Calculated properties

With r2SCAN+rVV10, we obtain for amorphous (ZrO$_{2}$)$_{0.826}$(La$_{2}$O$_{3}$)$_{0.087}$(HfO$_{2}$)$_{0.087}$ (remark: a learned potential made the glass; this method failed its lab check; its conductivities tend to be low) a thermal conductivity at 100 K from Allen-Feldman theory of 0.457 W/(m·K), a thermal conductivity at 150 K from Allen-Feldman theory of 0.646 W/(m·K), a thermal conductivity at 200 K from Allen-Feldman theory of 0.779 W/(m·K), a thermal conductivity at 250 K from Allen-Feldman theory of 0.871 W/(m·K), a thermal conductivity at 400 K from Allen-Feldman theory of 1.01 W/(m·K) and a thermal conductivity at 500 K from Allen-Feldman theory of 1.05 W/(m·K).

Calculations on amorphous Si$_{57}$C$_{31}$N$_{12}$ (at.%, 2.736 g/cc) with r2SCAN+rVV10 (remark: a learned potential made the glass; this method failed its lab check; its conductivities tend to be low) yield a thermal conductivity at 600 K from Allen-Feldman theory of 1.30 W/(m·K).

Calculations on amorphous C78H16Si6 at 2.163 g/cm³ with r2SCAN+rVV10 (remark: a learned potential made the glass; this method failed its lab check; its conductivities tend to be low) yield a thermal conductivity at 600 K from Allen-Feldman theory of 1.85 W/(m·K).

With r2SCAN+rVV10, we obtain for amorphous Si$_{12}$As$_{17}$Sb$_{27}$Se$_{44}$ (remark: a learned potential made the glass; this method failed its lab check; its conductivities tend to be low) a thermal conductivity at 100 K from Allen-Feldman theory of 0.127 W/(m·K), a thermal conductivity at 150 K from Allen-Feldman theory of 0.134 W/(m·K), a thermal conductivity at 200 K from Allen-Feldman theory of 0.138 W/(m·K), a thermal conductivity at 250 K from Allen-Feldman theory of 0.139 W/(m·K), a thermal conductivity at 400 K from Allen-Feldman theory of 0.141 W/(m·K) and a thermal conductivity at 500 K from Allen-Feldman theory of 0.142 W/(m·K).

With r2SCAN+rVV10, we obtain for amorphous (HfO$_{2}$)$_{0.486}$(TiO$_{2}$)$_{0.358}$(Ta$_{2}$O$_{5}$)$_{0.156}$ (remark: a learned potential made the glass; this method failed its lab check; its conductivities tend to be low) a thermal conductivity at 600 K from Allen-Feldman theory of 1.00 W/(m·K).

Calculations on amorphous Si$_{68}$N$_{12}$H$_{20}$ (at.%, 2.341 g/cc) with r2SCAN+rVV10 (remark: a learned potential made the glass; this method failed its lab check; its conductivities tend to be low) yield a thermal conductivity at 100 K from Allen-Feldman theory of 0.381 W/(m·K), a thermal conductivity at 150 K from Allen-Feldman theory of 0.502 W/(m·K), a thermal conductivity at 200 K from Allen-Feldman theory of 0.575 W/(m·K), a thermal conductivity at 250 K from Allen-Feldman theory of 0.620 W/(m·K), a thermal conductivity at 400 K from Allen-Feldman theory of 0.683 W/(m·K) and a thermal conductivity at 500 K from Allen-Feldman theory of 0.701 W/(m·K).

With r2SCAN+rVV10, we obtain for amorphous (ZnO)$_{0.658}$(In$_{2}$O$_{3}$)$_{0.262}$(Al$_{2}$O$_{3}$)$_{0.081}$ (remark: a learned potential made the glass; this method failed its lab check; its conductivities tend to be low) a thermal conductivity at 600 K from Allen-Feldman theory of 0.820 W/(m·K).

With r2SCAN+rVV10, we obtain for amorphous Ge$_{31}$Sb$_{33}$S$_{36}$ (remark: a learned potential made the glass; this method failed its lab check; its conductivities tend to be low) a thermal conductivity at 600 K from Allen-Feldman theory of 0.189 W/(m·K).

Calculations on amorphous Zr79Ti21 oxide with r2SCAN+rVV10 (remark: a learned potential made the glass; this method failed its lab check; its conductivities tend to be low) yield a thermal conductivity at 600 K from Allen-Feldman theory of 1.28 W/(m·K).

Calculations on amorphous Si$_{62}$B$_{30}$C$_{8}$ (at.%, 2.505 g/cc) with r2SCAN+rVV10 (remark: a learned potential made the glass; this method failed its lab check; its conductivities tend to be low) yield a thermal conductivity at 100 K from Allen-Feldman theory of 0.429 W/(m·K), a thermal conductivity at 150 K from Allen-Feldman theory of 0.595 W/(m·K), a thermal conductivity at 200 K from Allen-Feldman theory of 0.695 W/(m·K), a thermal conductivity at 250 K from Allen-Feldman theory of 0.757 W/(m·K), a thermal conductivity at 400 K from Allen-Feldman theory of 0.841 W/(m·K) and a thermal conductivity at 500 K from Allen-Feldman theory of 0.864 W/(m·K).

With r2SCAN+rVV10, we obtain for amorphous As42Te39Se19 (remark: a learned potential made the glass; this method failed its lab check; its conductivities tend to be low) a thermal conductivity at 100 K from Allen-Feldman theory of 0.126 W/(m·K), a thermal conductivity at 150 K from Allen-Feldman theory of 0.131 W/(m·K), a thermal conductivity at 200 K from Allen-Feldman theory of 0.133 W/(m·K), a thermal conductivity at 250 K from Allen-Feldman theory of 0.134 W/(m·K), a thermal conductivity at 400 K from Allen-Feldman theory of 0.135 W/(m·K) and a thermal conductivity at 500 K from Allen-Feldman theory of 0.135 W/(m·K).

With r2SCAN+rVV10, we obtain for amorphous (SnO$_{2}$)$_{0.659}$(In$_{2}$O$_{3}$)$_{0.136}$(MgO)$_{0.205}$ (remark: a learned potential made the glass; this method failed its lab check; its conductivities tend to be low) a thermal conductivity at 600 K from Allen-Feldman theory of 0.965 W/(m·K).

With r2SCAN+rVV10, we obtain for amorphous Ge39Te32Se29 (remark: a learned potential made the glass; this method failed its lab check; its conductivities tend to be low) a thermal conductivity at 100 K from Allen-Feldman theory of 0.132 W/(m·K), a thermal conductivity at 150 K from Allen-Feldman theory of 0.139 W/(m·K), a thermal conductivity at 200 K from Allen-Feldman theory of 0.142 W/(m·K), a thermal conductivity at 250 K from Allen-Feldman theory of 0.143 W/(m·K), a thermal conductivity at 400 K from Allen-Feldman theory of 0.145 W/(m·K) and a thermal conductivity at 500 K from Allen-Feldman theory of 0.145 W/(m·K).

With r2SCAN+rVV10, we obtain for amorphous Si$_{57}$B$_{43}$ (at.%, 2.171 g/cc) (remark: a learned potential made the glass; this method failed its lab check; its conductivities tend to be low) a thermal conductivity at 100 K from Allen-Feldman theory of 0.401 W/(m·K), a thermal conductivity at 150 K from Allen-Feldman theory of 0.547 W/(m·K), a thermal conductivity at 200 K from Allen-Feldman theory of 0.632 W/(m·K), a thermal conductivity at 250 K from Allen-Feldman theory of 0.684 W/(m·K), a thermal conductivity at 400 K from Allen-Feldman theory of 0.754 W/(m·K) and a thermal conductivity at 500 K from Allen-Feldman theory of 0.773 W/(m·K).

Calculations on amorphous Ge$_{6}$Si$_{15}$Te$_{25}$Se$_{54}$ with r2SCAN+rVV10 (remark: a learned potential made the glass; this method failed its lab check; its conductivities tend to be low) yield a thermal conductivity at 600 K from Allen-Feldman theory of 0.123 W/(m·K).

With r2SCAN+rVV10, we obtain for amorphous Ge$_{16}$As$_{9}$P$_{7}$Se$_{68}$ (remark: a learned potential made the glass; this method failed its lab check; its conductivities tend to be low) a thermal conductivity at 100 K from Allen-Feldman theory of 0.128 W/(m·K), a thermal conductivity at 150 K from Allen-Feldman theory of 0.136 W/(m·K), a thermal conductivity at 200 K from Allen-Feldman theory of 0.139 W/(m·K), a thermal conductivity at 250 K from Allen-Feldman theory of 0.141 W/(m·K), a thermal conductivity at 400 K from Allen-Feldman theory of 0.143 W/(m·K) and a thermal conductivity at 500 K from Allen-Feldman theory of 0.144 W/(m·K).

Calculations on amorphous Si34Ge26Te40 with r2SCAN+rVV10 (remark: a learned potential made the glass; this method failed its lab check; its conductivities tend to be low) yield a thermal conductivity at 100 K from Allen-Feldman theory of 0.143 W/(m·K), a thermal conductivity at 150 K from Allen-Feldman theory of 0.153 W/(m·K), a thermal conductivity at 200 K from Allen-Feldman theory of 0.158 W/(m·K), a thermal conductivity at 250 K from Allen-Feldman theory of 0.160 W/(m·K), a thermal conductivity at 400 K from Allen-Feldman theory of 0.163 W/(m·K) and a thermal conductivity at 500 K from Allen-Feldman theory of 0.164 W/(m·K).

Calculations on amorphous (ZrO$_{2}$)$_{0.62}$(BaO)$_{0.38}$ with r2SCAN+rVV10 (remark: a learned potential made the glass; this method failed its lab check; its conductivities tend to be low) yield a thermal conductivity at 100 K from Allen-Feldman theory of 0.344 W/(m·K), a thermal conductivity at 150 K from Allen-Feldman theory of 0.456 W/(m·K), a thermal conductivity at 200 K from Allen-Feldman theory of 0.535 W/(m·K), a thermal conductivity at 250 K from Allen-Feldman theory of 0.589 W/(m·K), a thermal conductivity at 400 K from Allen-Feldman theory of 0.672 W/(m·K) and a thermal conductivity at 500 K from Allen-Feldman theory of 0.696 W/(m·K).

Calculations on amorphous (Ta$_{2}$O$_{5}$)$_{0.8}$(Y$_{2}$O$_{3}$)$_{0.14}$(Al$_{2}$O$_{3}$)$_{0.06}$ with r2SCAN+rVV10 (remark: a learned potential made the glass; this method failed its lab check; its conductivities tend to be low) yield a thermal conductivity at 100 K from Allen-Feldman theory of 0.355 W/(m·K), a thermal conductivity at 150 K from Allen-Feldman theory of 0.479 W/(m·K), a thermal conductivity at 200 K from Allen-Feldman theory of 0.569 W/(m·K), a thermal conductivity at 250 K from Allen-Feldman theory of 0.635 W/(m·K), a thermal conductivity at 400 K from Allen-Feldman theory of 0.750 W/(m·K) and a thermal conductivity at 500 K from Allen-Feldman theory of 0.788 W/(m·K).

With r2SCAN+rVV10, we obtain for amorphous (In$_{2}$O$_{3}$)$_{0.351}$(SnO$_{2}$)$_{0.649}$ (remark: a learned potential made the glass; this method failed its lab check; its conductivities tend to be low) a thermal conductivity at 600 K from Allen-Feldman theory of 0.885 W/(m·K).

Calculations on amorphous Si (2.378 g/cc) with r2SCAN+rVV10 (remark: a learned potential made the glass; this method failed its lab check; its conductivities tend to be low) yield a thermal conductivity at 600 K from Allen-Feldman theory of 0.998 W/(m·K).

Calculations on amorphous Sb$_{56}$Se$_{44}$ with r2SCAN+rVV10 (remark: a learned potential made the glass; this method failed its lab check; its conductivities tend to be low) yield a thermal conductivity at 600 K from Allen-Feldman theory of 0.171 W/(m·K).

Calculations on amorphous Ag$_{10}$As$_{17}$S$_{73}$ with r2SCAN+rVV10 (remark: a learned potential made the glass; this method failed its lab check; its conductivities tend to be low) yield a thermal conductivity at 600 K from Allen-Feldman theory of 0.187 W/(m·K).

With r2SCAN+rVV10, we obtain for amorphous Ge$_{50}$Te$_{50}$ (at.%) (remark: a learned potential made the glass; this method failed its lab check; its conductivities tend to be low) a thermal conductivity at 100 K from Allen-Feldman theory of 0.161 W/(m·K), a thermal conductivity at 150 K from Allen-Feldman theory of 0.169 W/(m·K), a thermal conductivity at 200 K from Allen-Feldman theory of 0.172 W/(m·K), a thermal conductivity at 250 K from Allen-Feldman theory of 0.173 W/(m·K), a thermal conductivity at 400 K from Allen-Feldman theory of 0.175 W/(m·K) and a thermal conductivity at 500 K from Allen-Feldman theory of 0.176 W/(m·K).

Calculations on amorphous B$_{28}$C$_{65}$H$_{7}$ (at.%, 1.862 g/cc) with r2SCAN+rVV10 (remark: a learned potential made the glass; this method failed its lab check; its conductivities tend to be low) yield a thermal conductivity at 100 K from Allen-Feldman theory of 0.420 W/(m·K), a thermal conductivity at 150 K from Allen-Feldman theory of 0.732 W/(m·K), a thermal conductivity at 200 K from Allen-Feldman theory of 1.03 W/(m·K), a thermal conductivity at 250 K from Allen-Feldman theory of 1.29 W/(m·K), a thermal conductivity at 400 K from Allen-Feldman theory of 1.82 W/(m·K) and a thermal conductivity at 500 K from Allen-Feldman theory of 2.02 W/(m·K).

Calculations on amorphous Ge$_{35}$Sb$_{21}$Se$_{44}$ with r2SCAN+rVV10 (remark: a learned potential made the glass; this method failed its lab check; its conductivities tend to be low) yield a thermal conductivity at 100 K from Allen-Feldman theory of 0.161 W/(m·K), a thermal conductivity at 150 K from Allen-Feldman theory of 0.170 W/(m·K), a thermal conductivity at 200 K from Allen-Feldman theory of 0.174 W/(m·K), a thermal conductivity at 250 K from Allen-Feldman theory of 0.176 W/(m·K), a thermal conductivity at 400 K from Allen-Feldman theory of 0.178 W/(m·K) and a thermal conductivity at 500 K from Allen-Feldman theory of 0.178 W/(m·K).

With r2SCAN+rVV10, we obtain for amorphous Ge44Sb24Se32 (remark: a learned potential made the glass; this method failed its lab check; its conductivities tend to be low) a thermal conductivity at 100 K from Allen-Feldman theory of 0.174 W/(m·K), a thermal conductivity at 150 K from Allen-Feldman theory of 0.184 W/(m·K), a thermal conductivity at 200 K from Allen-Feldman theory of 0.189 W/(m·K), a thermal conductivity at 250 K from Allen-Feldman theory of 0.191 W/(m·K), a thermal conductivity at 400 K from Allen-Feldman theory of 0.194 W/(m·K) and a thermal conductivity at 500 K from Allen-Feldman theory of 0.194 W/(m·K).

Calculations on amorphous (In$_{2}$O$_{3}$)$_{0.436}$(SnO$_{2}$)$_{0.496}$(Ga$_{2}$O$_{3}$)$_{0.068}$ with r2SCAN+rVV10 (remark: a learned potential made the glass; this method failed its lab check; its conductivities tend to be low) yield a thermal conductivity at 100 K from Allen-Feldman theory of 0.437 W/(m·K), a thermal conductivity at 150 K from Allen-Feldman theory of 0.576 W/(m·K), a thermal conductivity at 200 K from Allen-Feldman theory of 0.673 W/(m·K), a thermal conductivity at 250 K from Allen-Feldman theory of 0.741 W/(m·K), a thermal conductivity at 400 K from Allen-Feldman theory of 0.845 W/(m·K) and a thermal conductivity at 500 K from Allen-Feldman theory of 0.876 W/(m·K).

Calculations on amorphous Sb$_{28}$Se$_{72}$ with r2SCAN+rVV10 (remark: a learned potential made the glass; this method failed its lab check; its conductivities tend to be low) yield a thermal conductivity at 100 K from Allen-Feldman theory of 0.142 W/(m·K), a thermal conductivity at 150 K from Allen-Feldman theory of 0.150 W/(m·K), a thermal conductivity at 200 K from Allen-Feldman theory of 0.153 W/(m·K), a thermal conductivity at 250 K from Allen-Feldman theory of 0.154 W/(m·K), a thermal conductivity at 400 K from Allen-Feldman theory of 0.156 W/(m·K) and a thermal conductivity at 500 K from Allen-Feldman theory of 0.157 W/(m·K).

Calculations on amorphous (TiO$_{2}$)$_{0.35}$(TeO$_{2}$)$_{0.65}$ with r2SCAN+rVV10 (remark: a learned potential made the glass; this method failed its lab check; its conductivities tend to be low) yield a thermal conductivity at 600 K from Allen-Feldman theory of 0.755 W/(m·K).

With r2SCAN+rVV10, we obtain for amorphous (SiO$_{2}$)$_{0.74}$(SrO)$_{0.26}$ (remark: a learned potential made the glass; this method failed its lab check; its conductivities tend to be low) a thermal conductivity at 100 K from Allen-Feldman theory of 0.370 W/(m·K), a thermal conductivity at 150 K from Allen-Feldman theory of 0.490 W/(m·K), a thermal conductivity at 200 K from Allen-Feldman theory of 0.575 W/(m·K), a thermal conductivity at 250 K from Allen-Feldman theory of 0.636 W/(m·K), a thermal conductivity at 400 K from Allen-Feldman theory of 0.751 W/(m·K) and a thermal conductivity at 500 K from Allen-Feldman theory of 0.794 W/(m·K).

Calculations on amorphous Ga13Te69Se18 with r2SCAN+rVV10 (remark: a learned potential made the glass; this method failed its lab check; its conductivities tend to be low) yield a thermal conductivity at 600 K from Allen-Feldman theory of 0.140 W/(m·K).